{"formula": "CsRbMn2Br6", "sg": "C2/c", "xc": "r2SCAN+U+rVV10", "Curie–Weiss θ [K]": -46}
{"formula": "BaRhAsO6", "sg": "P312", "xc": "r²SCAN", "Curie–Weiss θ [K]": -25}
{"formula": "CsTlMnCl4", "sg": "P21/m", "xc": "r2SCAN+U+rVV10", "Curie–Weiss θ [K]": -4.2}
{"formula": "Y8Pd2Ag", "sg": "C2/m", "xc": "r²SCAN", "Curie–Weiss θ [K]": 40}
{"formula": "Fe2GeI8", "sg": "C2/m", "xc": "r2SCAN+U+rVV10", "Curie–Weiss θ [K]": -141}
{"formula": "Li4NiSbO6", "sg": "C2", "xc": "r2SCAN+U", "Curie–Weiss θ [K]": 0.48}
{"formula": "RhF5", "sg": "C2/c", "xc": "r2SCAN+rVV10", "remark": "Some of its fitted couplings may be false, so none of these values can be relied on", "Curie–Weiss θ [K]": -7.8}
{"formula": "CaTiOsO6", "sg": "C2", "xc": "r²SCAN", "Curie–Weiss θ [K]": 44}
{"formula": "ZnNiSiO4", "sg": "Cmcm", "xc": "r2SCAN+U", "Curie–Weiss θ [K]": -14}
{"formula": "Zr2Co2Zn", "sg": "Immm", "xc": "r²SCAN", "Curie–Weiss θ [K]": 234}
{"formula": "CoInTiSe3", "sg": "P2_1/m", "xc": "r²SCAN", "Curie–Weiss θ [K]": -235}
{"formula": "Na4CuTeO6", "sg": "C2/c", "xc": "r2SCAN+U", "Curie–Weiss θ [K]": -0.28}
{"formula": "Sr3Mn2Cu2As4", "sg": "P-3m1", "xc": "r²SCAN", "Curie–Weiss θ [K]": -1540}
{"formula": "RbGdFeO3", "sg": "P21/m", "xc": "r²SCAN", "Curie–Weiss θ [K]": -176}
{"formula": "BiCo(PO4)2", "sg": "P-3m1", "xc": "r2SCAN+U", "Curie–Weiss θ [K]": -32}
{"formula": "TiCoIrZn", "sg": "F-43m", "xc": "r²SCAN", "Curie–Weiss θ [K]": -151}
{"formula": "La5V2O12", "sg": "C2", "xc": "r2SCAN+U", "Curie–Weiss θ [K]": 1.4}
{"formula": "CoAl2S4", "sg": "Fd-3m", "xc": "r²SCAN", "Curie–Weiss θ [K]": -178}
{"formula": "MoCr2Si", "sg": "P42/mmc", "xc": "r²SCAN", "remark": "With all its spins parallel, the crystal lies 73 meV per spin above this order in r2SCAN, which is far less than in the model. So its spins don't follow the model, and none of these values can be relied on", "Curie–Weiss θ [K]": -2180}
{"formula": "CaMn2P2", "sg": "P-3m1", "xc": "r²SCAN", "Curie–Weiss θ [K]": -2060}
{"formula": "Mn5O8", "sg": "C2/m", "xc": "r2SCAN+U", "Curie–Weiss θ [K]": 90}
{"formula": "Ca2FeTaO6", "sg": "P2_1/c", "xc": "r2SCAN+U", "Curie–Weiss θ [K]": -91}
{"formula": "Li4FeN2", "sg": "P-1", "xc": "r²SCAN", "Curie–Weiss θ [K]": -1190}
{"formula": "Tl3Cu2O4", "sg": "C2/c", "xc": "r²SCAN", "Curie–Weiss θ [K]": -29}
{"formula": "YFe2O4", "sg": "C2/m", "xc": "r²SCAN", "Curie–Weiss θ [K]": 39, "expt.": "YFe2O4 (R-3m): Curie-Weiss temperature = -400 K (single crystal, oxygen-deficient, non-stoichiometric, magnetic susceptibility)"}
{"formula": "CaLaMnMoO6", "sg": "Pc", "xc": "r2SCAN+U", "Curie–Weiss θ [K]": -30}
{"formula": "12R-Rb2LiFeF6", "sg": "R-3m", "xc": "r2SCAN+U", "Curie–Weiss θ [K]": -3.1}
{"formula": "Sc11Zn4Al9", "sg": "Cmmm", "xc": "r²SCAN", "Curie–Weiss θ [K]": 14}
{"formula": "ZnNiPdO4", "sg": "Imma", "xc": "r2SCAN+U", "Curie–Weiss θ [K]": -13}
{"formula": "NaCo2As3O10", "sg": "P-1", "xc": "r2SCAN+U", "Curie–Weiss θ [K]": -10}
{"formula": "Li3MnRuO6", "sg": "C2", "xc": "r2SCAN+U", "Curie–Weiss θ [K]": -83}
{"formula": "Mn3SnO8", "sg": "P2", "xc": "r2SCAN+U", "Curie–Weiss θ [K]": 10}